{"formula": "Hf2.5Sc2.5Ge4", "sg": "Pnma, No. 62", "case": "disordered solid solution", "xc": "r2SCAN", "alloy formation energy relative to the end members [meV/atom]": 16.6, "Ω (regular solution model) [eV per shared site]": 0.119, "net spin magnetic moment per atom [μ_B/atom]": 0.00, "density [g/cm3]": 8.19, "relative volume deviation from Vegard's law [%]": -0.3}
{"formula": "La3LuSc2O9", "sg": "P3m1, No. 156", "xc": "SevenNet-0 (machine-learned potential)", "remark": "without LO-TO splitting", "highest optical phonon frequency at Γ [1/cm]": 687}
{"formula": "Pd7InGe2", "sg": "I4/mmm, No. 139", "xc": "r2SCAN", "computed band gap Eg [eV]": 0.00}
{"formula": "Y2Bi2O7(001) surface", "sg": "P21, No. 4", "case": "terminated by O over Bi, from the bulk band edges", "xc": "r2SCAN", "surface ionization potential (IP) [eV]": 5.87}
{"formula": "SrLaCu3", "sg": "Cmcm, No. 63", "xc": "r2SCAN", "La quadrupolar coupling magnitude [MHz]": 12.0, "highest zero-field quadrupole resonance frequency of the La nuclei [MHz]": 2.57}
{"formula": "HfVPd14", "sg": "P4/mmm, No. 123", "xc": "r2SCAN", "density of states at the Fermi level [per eV per atom]": 0.97}
{"formula": "Ca6N3IF2", "sg": "P-3m1, No. 164", "xc": "HSE06", "computed band gap Eg [eV]": 2.70}
{"formula": "Ta2CN", "sg": "P3m1, No. 156", "xc": "PBEsol", "volume [Å³ per atom]": 13.3}
{"formula": "LuHfAu4", "sg": "P4/mmm, No. 123", "case": "gap: HSE06, wavelength: 273, period: 110, width: 33, height: 165", "xc": "Meep, on r2SCAN", "extinction ratio of the wire grid at 273 nm [dB]": 37.4, "wire-grid polarizer transmittance at 273 nm [%]": 43}
{"formula": "BaCu2Ga", "sg": "P63/mmc", "xc": "r2SCAN", "compression modulus [GPa]": 56}
{"formula": "CsCuZrS3", "sg": "Cmcm, No. 63", "xc": "r2SCAN", "heat of formation [eV/atom]": -1.50}
{"formula": "amorphous In45Zn32Ge23 oxide", "xc": "r2SCAN+rVV10", "remark": "a learned potential made the glass", "density [g/cm3]": 5.89}
{"formula": "Fm-3m TiC(100) on P-3m1 TiSe2(0001)", "xc": "r2SCAN+rVV10", "work of separation [J m-2]": 0.69, "shortest nearest-neighbour distance across the interface [angstrom]": 2.79, "work function difference (TiC minus TiSe2) [eV]": -0.86}
{"formula": "ZnP2(001) with a Pt(100) overlayer", "xc": "r2SCAN+rVV10", "shortest nearest-neighbour distance across the interface [angstrom]": 2.20, "interface dipole potential step ΔV [eV]": 1.59}
{"formula": "Ni2AuAl", "sg": "Pmmn, No. 59", "xc": "r2SCAN", "Ni-3d N(EF) per eV per Ni atom": 0.53, "Au-5d N(EF) per eV per Au atom": 0.11, "Al-3p N(EF) per eV per Al atom": 0.25}
{"formula": "Ga2AsSb(001)–TiNi3 interface", "xc": "r2SCAN", "interfacial energy σ [J m-2]": 1.16}
{"formula": "ZrRhPdZn", "sg": "I-4m2, No. 119", "xc": "r2SCAN", "Zr-4d N(EF) per eV per Zr atom": 0.58, "Rh-4d N(EF) per eV per Rh atom": 0.20, "Pd-4d N(EF) per eV per Pd atom": 0.10, "Zn-3d N(EF) per eV per Zn atom": 0.008}
{"formula": "K3Na(SeO3)2", "sg": "P-3m1, No. 164", "xc": "r2SCAN", "computed minimum direct band gap [eV]": 4.81}
{"formula": "LaRhCuSn2", "sg": "P4/nmm", "xc": "r2SCAN", "imaginary part of the interband dielectric function at 0.5 eV": 57, "imaginary part of the interband dielectric function at 0.75 eV": 37, "imaginary part of the interband dielectric function at 1 eV": 26, "imaginary part of the interband dielectric function at 1.25 eV": 19, "imaginary part of the interband dielectric function at 1.5 eV": 16, "imaginary part of the interband dielectric function at 2 eV": 11}
{"formula": "SrCaAgAu", "sg": "Amm2, No. 38", "xc": "r2SCAN", "worst-axis ρ0λ [×10⁻¹⁶ Ω m²]": 20.3}
{"formula": "MgTi on top of a-Al2O3", "xc": "r2SCAN with HSE06 band edges", "remark": "a learned potential made the glass; doubtful", "hole barrier height [eV]": 4.95}
{"formula": "MgPo", "sg": "F-43m", "xc": "HSE06", "remark": "without LO-TO splitting", "highest optical phonon frequency at Γ [1/cm]": 218}
{"formula": "ScPdGa3", "sg": "Pm-3m, No. 221", "xc": "r2SCAN", "Pd quadrupolar coupling magnitude [MHz]": 42.2, "highest zero-field quadrupole resonance frequency of the Pd nuclei [MHz]": 12.6}
{"formula": "Mg2CdZnSe4", "sg": "I-42m, No. 121", "xc": "r2SCAN and r2SCAN+rVV10", "refractive index n⊥ for polarisation normal to c": 2.295, "refractive index for polarisation parallel to the c-axis": 2.259}
{"formula": "Tb2Pd2Pb", "sg": "P4/mbm, No. 127", "xc": "r2SCAN", "remark": "without LO-TO splitting", "highest optical phonon frequency at Γ [1/cm]": 164}
{"formula": "HfTiNbAu", "sg": "P4mm", "xc": "rSCAN", "remark": "doubtful: it includes the strain energy of another functional's geometry", "heat of formation [eV/atom]": -0.28}
{"formula": "CaZnSbF", "sg": "P4/nmm, No. 129", "xc": "r2SCAN", "electron occupation of the 3d subshell per zinc atom": 10, "occupied Zn 3d band center relative to the valence band maximum [eV]": -7.79, "electron occupation of the 5s subshell per antimony atom": 1.8, "occupied Sb 5s band center relative to the valence band maximum [eV]": -9.51, "electron occupation of the 5p subshell per antimony atom": 4.7, "occupied Sb 5p band center relative to the valence band maximum [eV]": -2.71}
{"formula": "wurtzite-derived Zn3WN4", "case": "Al_Zn, site 4b at 0.25 0.33 0.5", "xc": "r2SCAN with HSE06 band edges", "remark": "further charges may be stable", "unpaired electron count at charge +1": 0.00, "unpaired electron count at charge 0": 1}
{"formula": "Co5Cu2Al7", "sg": "P4/mmm", "xc": "MACE-MPA-0 (machine-learned potential)", "volume [Å³ per atom]": 12.0}
{"formula": "NiAsO2", "sg": "P1, No. 1", "case": "spins ferromagnetic", "xc": "AM05", "remark": "doubtful: it includes the strain energy of another functional's geometry", "heat of formation [eV/atom]": -0.58}
{"formula": "L12 TaRh3", "xc": "r2SCAN", "mean Bader atomic volume of tantalum [Å³]": 12.1, "mean Bader atomic volume of rhodium [Å³]": 15.2}
{"formula": "LiCuP3O9", "sg": "P212121, No. 19", "xc": "HSE06", "highest Cu on-site moment magnitude within atom-centered spheres [μB]": 0.81}